Computed values

FeMnNiPt (P4mm) by PBEsol (remark: doubtful) -> cell volume 50.97 Å³, number of atoms in the cell 4